DFT results

| Formula | Symmetry | Method | Result |
|---|---|---|---|
| HfTiC₂ | P4/mmm | PET-MAD-S 1.6 (machine-learned potential) | volume of the conventional unit cell (4 atoms) 45.72 Å³; volume per atom 11.43 Å³ |
| HfNi₄Cd | F4̄3m | r2SCAN+rVV10 | volume of the conventional unit cell 311.8 Å³; number of atoms in the cell 24 |
| Cd₅HgS₃Te₃ | P3m1 | Stillinger-Weber (force field) | volume of the conventional unit cell 349.5 Å³; number of atoms in the cell 12; volume per atom 29.13 Å³ |
| Li₂FeNi₃O₈ | R3̄m | SevenNet-l3i5 (machine-learned potential) | volume of the conventional unit cell (hexagonal axes) 417.0 Å³; number of formula units Z 3 |
| Zr₄Ru₂NiGa | R3̄m | PET-MAD-S 1.6 (machine-learned potential) | volume of the conventional unit cell (hexagonal axes) 419.1 Å³; number of atoms in the cell 24; volume per atom 17.46 Å³ |
| TaNb2B6 | P6/mmm | DFT (r2SCAN) | volume of the conventional unit cell (9 atoms) 82.71 Å³; volume per atom 9.190 Å³ |
| α-MgH2 | P42/mnm | r2SCAN+D3(BJ)-ATM | volume of the conventional unit cell (Z = 2) 59.40 Å³ |
| Cu₅Au₃In | Imm2 | HISS | volume of the conventional unit cell (Z = 2) 268.4 Å³ |
| Ni₅Al₃ | Cmmm | DFT (r2SCAN) | volume of the conventional unit cell 181.4 Å³; number of atoms in the cell 16; volume per atom 11.34 Å³ |
| AgZnN | P63/mmc | DFT (PBE) | volume of the conventional unit cell 84.30 Å³; number of formula units Z 2; volume per atom 14.05 Å³ |
| La₂CuBiS₅ | Ima2 | DFT (PBEsol) | volume of the conventional unit cell 752.7 Å³; number of formula units Z 4; volume per atom 20.91 Å³ |
| SrAg₆Zn₂ | P4/mmm | DFT (r2SCAN) | volume of the conventional unit cell (Z = 1) 174.7 Å³ |
| InGa₃PNBi₂ | Pmm2 | DFT (r2SCAN) | volume of the conventional unit cell 191.2 Å³; number of atoms in the cell 8 |
| Ca4AsS2Cl | I4/mmm | DFT (r2SCAN) | volume of the conventional unit cell 391.3 Å³; number of atoms in the cell 16 |
| NbRuCu₄ | F4̄3m | PET-OMat-S (machine-learned potential) | volume of the conventional unit cell (Z = 4) 311.4 Å³; volume per atom 12.97 Å³ |
| Sc₃InAlN₅ | I4mm | hybrid DFT (HSE06) | volume of the conventional unit cell 221.1 Å³; number of atoms in the cell 20 |
| Mo12IrRh3 | Fm-3 | DFT (PBEsol) | volume of the conventional unit cell (64 atoms) 959.6 Å³; volume per atom 14.99 Å³ |
| Zn₂SO | P4̄m2 | DFT (PBE) | volume of the conventional unit cell 63.73 Å³; number of formula units Z 1 |
| Ti4PdHg | P4/mmm | SevenNet-l3i5 (machine-learned potential) | volume of the conventional unit cell 103.2 Å³; number of atoms in the cell 6 |
| Pb₃P₄ | P4̄3m | PET-OMat-S (machine-learned potential) | volume of the conventional unit cell 197.6 Å³; number of formula units Z 1 |
| TiCuSb | P6₃/mmc | SevenNet-l3i5 (machine-learned potential) | volume of the conventional unit cell (Z = 2) 101.3 Å³ |
| Cu₃Sn | I4/mmm | DFT (PBEsol) | volume of the conventional unit cell (8 atoms) 110.3 Å³ |
| Ti₃NSe | Cmcm | SevenNet-0 (machine-learned potential) | volume of the conventional unit cell (Z = 4) 276.0 Å³ |
| Zr4WC4 | I4/m | DFT (PBEsol) | volume of the conventional unit cell (18 atoms) 239.9 Å³ |